Computed values

* double perovskite Ca2LaRuO6: r2SCAN volume of the conventional unit cell 271.8 Å³, number of formula units Z 2
* thortveitite (scandium pyrosilicate) [C2/m, monoclinic]: SevenNet-0 (machine-learned potential) volume of the conventional unit cell 260.3 Å³, number of atoms in the cell 22
* perovskite lanthanum lutetium oxide: PBE volume of the conventional unit cell 293.9 Å³, number of formula units Z 4
* beta-BaZr(PO4)2: r2SCAN volume of the conventional unit cell (12 atoms) 181.7 Å³
* Ga2Sc3N5 [I4/mmm, tetragonal]: SevenNet-0 (machine-learned potential) volume of the conventional unit cell 217.3 Å³, number of formula units Z 2
* Ge4AlInN2 [P-6m2, hexagonal]: PET-OMAD-S (machine-learned potential) volume of the conventional unit cell 134.2 Å³, number of atoms in the cell 8, volume per atom 16.78 Å³
* GeSiO4 [P21, monoclinic]: BLYP volume of the conventional unit cell 182.1 Å³, number of formula units Z 2
* fcc yttrium: PBE volume of the conventional unit cell 129.7 Å³, number of atoms in the cell 4
* Hf3ZrCP3 [Amm2]: PET-OMAD-S (machine-learned potential) volume of the conventional unit cell (Z = 2) 259.7 Å³
* LaFeIrSi2 [C2, monoclinic]: r2SCAN volume of the conventional unit cell (30 atoms) 510.0 Å³
* SnP2S6 [R3]: rVV10 volume of the conventional unit cell (hexagonal axes, 27 atoms) 622.9 Å³, volume per atom 23.07 Å³
* MgAg5Al4 [P4/mmm]: r2SCAN (remark: doubtful: it relaxed to a cell whose proportions differ from the given one's by over 8%) volume of the conventional unit cell 165.3 Å³, number of atoms in the cell 10
* MgYPdAu [F-43m, cubic]: PBEsol volume of the conventional unit cell (Z = 4) 308.0 Å³
* Ca2CuGe2 [C2/m, monoclinic]: PBEsol volume of the conventional unit cell 413.0 Å³, number of atoms in the cell 20, volume per atom 20.65 Å³
* Cd2Sn2Sb3P [C2]: r2SCAN+rVV10 volume of the conventional unit cell 509.9 Å³, number of atoms in the cell 16
* SrAgBiS3 [P21/m, monoclinic]: r2SCAN volume of the conventional unit cell 297.9 Å³, number of formula units Z 2, volume per atom 24.83 Å³
* CdNb2O6 [P-31m]: PBEsol volume of the conventional unit cell (9 atoms) 113.4 Å³, volume per atom 12.60 Å³
* InGa5B2P8 [R3m]: r2SCAN+SOC volume of the conventional unit cell (hexagonal axes) 899.5 Å³, number of formula units Z 3
* Li2ZnSi [F-43m, cubic]: LAK volume of the conventional unit cell (Z = 4) 219.8 Å³, volume per atom 13.74 Å³
* Cu3Au-type HfRh3: r2SCAN volume of the conventional unit cell 59.91 Å³, number of formula units Z 1
* In6P2As3Sb [P3m1, trigonal]: r2SCAN volume of the conventional unit cell 277.5 Å³, number of formula units Z 1
* Sb2Te [P-3m1]: r2SCAN+rVV10 volume of the conventional unit cell (12 atoms) 376.7 Å³, volume per atom 31.39 Å³
* YLuAl2O6 [I-42m, tetragonal]: LDA volume of the conventional unit cell 191.8 Å³, number of atoms in the cell 20
* Ge2SiC [P3m1, trigonal]: optPBE-vdW volume of the conventional unit cell 68.64 Å³, number of formula units Z 1